Computed values

Formula  Symmetry  Case  Theory  Remark  Result
hexagonal LaNi4Cu  P-6m2  neutral La self-interstitial, 36-atom supercell  DFT-r2SCAN  -  N(E) within ~0.4 eV of EF 0.784 states/eV per atom; spin polarization around the Fermi energy -26.56 %; total magnetization of the cell 3.499 Bohr magnetons; largest single-site spin moment (m_max) 0.279 Bohr magnetons
Cs2CaYbBi2  P-4m2  -  r²SCAN+rVV10  -  atomic volume 44.0 A^3/atom
orthorhombic LaTaO4  Cmc21  Eu incorporated on the La sublattice, under the most favorable growth conditions for the defect  r²SCAN with HSE06 band edges  The perfect crystal gains by a distortion that a defect or a carrier set off in another calculation, so it is probably unstable at 0 K, and these numbers are for the undistorted form  charge-state 0 formation energy (EF at the VB maximum) -0.05 eV; charge-state -1 formation energy (EF at the VB maximum) 3.42 eV; charge-state -2 formation energy (EF at the VB maximum) 8.46 eV
Hf3Bi2  R-3m  -  PET-OMat-S (machine-learned potential)  -  elastic stiffness c44 42.36 GPa; Poisson's ratio νH in the Hill approximation 0.290; longitudinal sound velocity vl (polycrystalline) 3.238 km s⁻¹; transverse elastic wave velocity in the polycrystal 1.760 km s⁻¹; Debye temperature from elastic constants 198.2 K
trigonal Rb2GdYO4  P-3m1  -  DFT-r2SCAN  -  atomic volume 17.4 A^3/atom
orthorhombic Co2MnO6  Cmce  -  r²SCAN+U+rVV10  -  ΔE_hull 168 meV atom⁻¹; ρ 4.85 g/cc
monoclinic HfO2  -  complex of W incorporated on the Hf sublattice and Si incorporated on the Hf sublattice  DFT-HSE06  some electrons of Si_Hf(-2) may be the host's own; some electrons of W_Hf(-3) may be the host's own  complex binding energy (positive if bound) for n-type limit, EF = Ec -0.74 eV
Si(100) [Fd-3m]/HfO2(001) [P42/nmc] junction  -  -  r²SCAN+rVV10  -  separation work 1.36 J m⁻²; minimum interfacial distance 1.71 angstrom; interface dipole Δ 0.50 eV
hexagonal Fe9Si  P63/mmc  -  DFT-r2SCAN  -  magnetization M 2.28 μ_B/atom
AgLi8  I4/mmm  -  BEEF-vdW  -  N(E) within ~0.2 eV of EF 0.459 states/eV per atom
cubic Au3NbTe4  P-43m  -  TM  -  atomic volume 29.3 A^3/atom
monoclinic MoOBr3  P21/c  -  r²SCAN+U+rVV10 shifted to the HSE06 gap  -  zero-frequency electronic refractive index 2.43; electronic contribution to the dielectric constant 5.91; index of refraction at 589 nm 3.02; optical anisotropy Δn in the long-wavelength limit 0.171; birefringence at 589 nm 0.522; direct absorption onset at α = 1 μm⁻¹ 2.04 eV
naldrettite (Pd2Sb)  -  p-type conduction  HSE06+SOC  -  thermopower at 900 K for a doping level of 1e+18 cm⁻³ 4 uV/K; thermopower at 900 K for a doping level of 1e+19 cm⁻³ 4 uV/K; thermopower at 900 K for a doping level of 1e+20 cm⁻³ 4 uV/K; thermopower at 900 K for a doping level of 1e+21 cm⁻³ 11 uV/K
monoclinic Hf2CoP  P21/m  -  DFT-r2SCAN  -  DOS at the Fermi level 0.60 per eV per atom
Nd2Mn3Sb4S12  P-1  (-131) surface, ending in S over NdSb  DFT-r2SCAN  4f moments left out  local moment on the manganese atoms nearest the surface 4.13 Bohr magnetons
β-Ge3N4  P63/m  -  DFT-r2SCAN  -  avg. on-site spring constant k of Ge 478 N/m; avg. on-site spring constant k of N 374 N/m
MgPtGa  P63/mmc  -  MACE-MPA-0 (machine-learned potential)  -  atomic volume 16.6 A^3/atom
monoclinic Pb4Sn2TaAsO13  C2  temperature: 300  DFT-r2SCAN  -  lattice thermal conductivity along the most conductive direction at 300 K (BTE, r2SCAN) 1.01 W/m·K; κL (avg., isotopically pure, 300 K, r2SCAN-BTE) 0.96 W/m·K; relative weight of four-phonon processes in the scattering of heat-conducting phonons at 300 K (r2SCAN Boltzmann transport) 18.5 %; Λ at κ_cum/κL = 0.5 (r2SCAN phonon BTE, 300 K) 1.0 nm; r2SCAN phonon thermal conductivity in the a direction at 300 K from Boltzmann transport theory 0.99 W/m·K; r2SCAN lattice thermal conductivity κL in the b direction at 300 K from the phonon Boltzmann equation 0.90 W/m·K
TiIrPtZn  I-4m2  -  DFT-r2SCAN  -  resistivity ρ at 300 K 10.0 μΩ cm
hexagonal WSe2  P-6m2  -  HSE06+SOC  -  Seebeck coefficient at zero doping and 900 K with 1/τ(E) ∝ DOS(E) 178 uV/K
rhombohedral AgCoS2  R-3m  electrons in the conduction band  r²SCAN+SOC  The undoped crystal's own electrons and holes change the coefficient by 10 μV/K or more up to 10¹⁸ per cm³ at 600 K and up to 10¹⁹ at 900 K, and the second set's often at heavier doping and lower temperature too. Those values hang on the gap, and on giving electrons and holes the same relaxation time. r2SCAN usually makes a gap too narrow. HSE06 gives these bands a gap of 1.23 eV  thermopower at 900 K for a doping level of 1e+18 cm⁻³ -322 uV/K; thermopower at 900 K for a doping level of 1e+19 cm⁻³ -384 uV/K; thermopower at 900 K for a doping level of 1e+20 cm⁻³ -321 uV/K; thermopower at 900 K for a doping level of 1e+21 cm⁻³ -157 uV/K
rhombohedral SrCuGaAl  R3m  -  DFT-r2SCAN  -  interband contribution to ε2 at 0.5 eV 24; interband contribution to ε2 at 0.75 eV 15; interband contribution to ε2 at 1 eV 21; interband contribution to ε2 at 1.25 eV 34; interband contribution to ε2 at 1.5 eV 18; interband contribution to ε2 at 2 eV 11
rhombohedral MgCdTe2  R3m  -  r²SCAN and r²SCAN+rVV10  signs depend on the cell's orientation  EO coefficient r33 3.35 pm/V; EO coefficient r22 -3.28 pm/V; EO coefficient r13 -2.17 pm/V; EO coefficient r51 -2.13 pm/V
triclinic C10H13N3O6  P1  -  r²SCAN+rVV10  -  atomic volume 8.5 A^3/atom
monoclinic Ca2Pt2In  C2/c  -  DFT-r2SCAN  -  worst-axis ρ0λ 38.8 ×10⁻¹⁶ Ω m²
K2TiO3  Cmcm  Ba on K's site  r²SCAN with HSE06 band edges  further charges may be stable  PL band width W(300 K) for hole capture by the 0 state 0.66 eV
tetragonal BaMg2Cu2  I4/mmm  -  DFT-PBEsol  -  minimum optical phonon frequency ω_min at the Γ point (imaginary modes negative) 95.13 cm^-1; basal-plane ρe-ph at 300 K 16.61 μΩ cm; c-axis ρe-ph at 300 K 15.33 μΩ cm; total EPC strength λ 0.358; average distance an electron travels between collisions at 300 K 8.959 nm
cubic SmPt4In  F-43m  (111) surface plane, In termination above Pt and, on the other side, 3 Pt termination above Sm  DFT-r2SCAN  -  mean E_surf 1.42 J m⁻²; mean tensile surface stress averaged over in-plane directions 1.4 N/m
tetragonal Co2PdGa3  P4/mmm  -  DFT-r2SCAN  -  mean ε2 over 800–2500 nm (interband only, no Drude term) 14
C13H15Cl2NO3Ru  P-1  -  r²SCAN+rVV10  -  atomic volume 10.3 A^3/atom
monoclinic Mn3Pd7  C2/m  (100) surface plane, 13.6 Å thick film  PBEsol+DMFT  not the ground state  largest local d moment surviving at long times in the paramagnet 4.269 Bohr magnetons; largest equal-time local magnetic moment of any d shell 4.328 Bohr magnetons
tetragonal V2MoCo  P4/mmm  -  r²SCAN+SOC  -  μ₀M_spin 0.28 T